DFT results

With r2SCAN+rVV10, we obtain for Cu4HfTe4 [I-42m] a cell volume (18 atoms) of 435.8 Å³.

With MACE-MPA-0 (machine-learned potential), we obtain for NbP [P-6m2] a cell volume of 30.99 Å³, a number of formula units Z of 1 and a volume per atom of 15.50 Å³.

With DFT-r2SCAN, we obtain for Ag2Ga3Sn [C2/m] a cell volume (Z = 2) of 229.2 Å³.

With DFT-PBEsol, we obtain for Co10GeSi [Imm2] (remark: doubtful: it relaxed to a cell whose proportions differ from the given one's by over 8%) a cell volume of 252.7 Å³ and a number of formula units Z of 2.

Calculations on CaHN [Pnma] with DFT-r2SCAN yield a cell volume (Z = 4) of 135.6 Å³ and a volume per atom of 11.30 Å³.

With r2SCAN+rVV10, we obtain for Ca3HNaSb2 [Immm] a cell volume of 352.9 Å³ and a number of atoms in the cell of 14.

Calculations on AuB3P3 [Pm] with PET-OMAD-S (machine-learned potential) yield a cell volume of 113.7 Å³, a number of atoms in the cell of 7 and a volume per atom of 16.25 Å³.

With DFT-PBEsol, we obtain for WC-type AsTa a cell volume (Z = 1) of 34.12 Å³.

Calculations on Ag3Mg4Zn2 [C2/m] with DFT-r2SCAN yield a cell volume (18 atoms) of 317.0 Å³.

With r2SCAN+SOC, we obtain for GaPt2 [P6_3/mmc] a cell volume of 89.88 Å³ and a number of formula units Z of 2.

With DFT-r2SCAN, we obtain for TaNiRhZn [F-43m] a cell volume (Z = 4) of 221.8 Å³.

With DFT (LDA), we obtain for Pb3HfNb2O9 [Cmmm] a cell volume of 393.6 Å³, a number of atoms in the cell of 30 and a volume per atom of 13.12 Å³.